First-principles data

crystal	symmetry	method	result
PtV5Te12	Cm	r²SCAN+rVV10	average Bader volume of Pt 20.1 Å³; average Bader volume of V 11.5 Å³; average Bader volume of Te 33.0 Å³
BaLaCu2As2	P-3m1	r2SCAN	average Bader volume of Ba 27.3 Å³; average Bader volume of La 22.3 Å³; average Bader volume of Cu 17.6 Å³; average Bader volume of As 27.3 Å³
rhombohedral Ni2RuIrAl4	R-3m, No. 166	r2SCAN	average Bader volume of Ni 14.7 Å³; average Bader volume of Ru 24.8 Å³; average Bader volume of Ir 27.0 Å³; average Bader volume of Al 5.0 Å³
orthorhombic BaSrRhAs	Amm2, No. 38	r²SCAN+rVV10	average Bader volume of Ba 28.6 Å³; average Bader volume of Sr 20.8 Å³; average Bader volume of Rh 30.0 Å³; average Bader volume of As 31.8 Å³
hexagonal Ba3Fe2TiO9	P63mc, No. 186	r²SCAN+U	average Bader volume of Ba 21.2 Å³; average Bader volume of Fe 7.0 Å³; average Bader volume of Ti 6.8 Å³; average Bader volume of O 12.4 Å³
triclinic C16H28CuN4O14	P-1, No. 2	r²SCAN+rVV10	average Bader volume of N 12.6 Å³; average Bader volume of H 3.3 Å³; average Bader volume of Cu 9.9 Å³; average Bader volume of C 7.9 Å³; average Bader volume of O 17.6 Å³
hexagonal Ca2Mg2CuP3	P63/mmc, No. 194	r2SCAN	average Bader volume of Ca 13.6 Å³; average Bader volume of Mg 6.2 Å³; average Bader volume of Cu 16.5 Å³; average Bader volume of P 35.2 Å³
tetragonal Y5AgAl4	P4/mmm, No. 123	r2SCAN	average Bader volume of Y 17.6 Å³; average Bader volume of Ag 29.6 Å³; average Bader volume of Al 29.4 Å³
monoclinic C6H14Mo2N2O8S4Zn	P21, No. 4	r²SCAN+rVV10	average Bader volume of S 27.3 Å³
tetragonal Sr2H2Po	I4/mmm, No. 139	r2SCAN	average Bader volume of Sr 20.0 Å³; average Bader volume of H 13.2 Å³; average Bader volume of Po 51.5 Å³
rhombohedral AgTeSe	R3m, No. 160	r²SCAN+rVV10	average Bader volume of Ag 19.5 Å³; average Bader volume of Te 33.4 Å³; average Bader volume of Se 29.0 Å³
Sc2PtGa2	P4/mbm	r2SCAN	average Bader volume of Sc 11.5 Å³; average Bader volume of Pt 27.4 Å³; average Bader volume of Ga 19.3 Å³
tetragonal Y5GaSi2	I4/mcm, No. 140	r2SCAN	average Bader volume of Y 19.2 Å³; average Bader volume of Ga 40.6 Å³; average Bader volume of Si 30.9 Å³
orthorhombic Sr2CaN	Immm, No. 71	r²SCAN+rVV10	average Bader volume of Sr 29.9 Å³; average Bader volume of Ca 45.5 Å³; average Bader volume of N 23.5 Å³
cubic Co3Ge	Pm-3m, No. 221	r2SCAN	average Bader volume of Co 11.0 Å³; average Bader volume of Ge 13.5 Å³
Cs8I3Br5	R-3m	r²SCAN+rVV10	average Bader volume of Cs 41.6 Å³; average Bader volume of I 62.3 Å³; average Bader volume of Br 49.7 Å³
monoclinic Y4S3	C2/m, No. 12	r2SCAN	average Bader volume of Y 20.5 Å³; average Bader volume of S 27.1 Å³
C7H8N6O2S	P-1	r²SCAN+rVV10	average Bader volume of C 8.1 Å³; average Bader volume of H 4.9 Å³; average Bader volume of O 16.5 Å³; average Bader volume of N 13.1 Å³; average Bader volume of S 24.9 Å³
tetragonal ZnFeGeO4	P4122, No. 91	r²SCAN+U	average Bader volume of Zn 8.7 Å³; average Bader volume of Fe 11.6 Å³; average Bader volume of Ge 6.1 Å³; average Bader volume of O 12.0 Å³
hexagonal BaOsH9	P63/mmc, No. 194	r2SCAN	average Bader volume of Ba 26.4 Å³; average Bader volume of Os 15.3 Å³; average Bader volume of H 7.6 Å³
tetragonal Th2Au	I4/mcm, No. 140	r2SCAN	average Bader volume of Th 28.9 Å³; average Bader volume of Au 26.0 Å³
V12Al3Sn	Pmmm	r2SCAN	average Bader volume of V 13.5 Å³; average Bader volume of Al 15.0 Å³; average Bader volume of Sn 22.3 Å³
NbSeBr3	P2/c	r²SCAN+rVV10	average Bader volume of Nb 13.0 Å³; average Bader volume of Se 28.3 Å³; average Bader volume of Br 33.0 Å³
monoclinic CsKVS3	C2/m, No. 12	r²SCAN+rVV10	average Bader volume of Cs 37.6 Å³; average Bader volume of K 22.1 Å³; average Bader volume of V 10.4 Å³; average Bader volume of S 35.9 Å³